Simulation summary

r²SCAN+rVV10 predicts that PbPdCl4 [I-4m2, #119] has a band centre from the valence band top (filled shells, Cl 3p) of -2.57 eV. r²SCAN+rVV10 gives In3Te3I [Pnma, #62] a band centre from the valence band top (filled shells, Te 5p) of -2.09 eV, an electrons per atom (filled shells, I 5p) of 5.3 and a band centre from the valence band top (filled shells, I 5p) of -1.58 eV.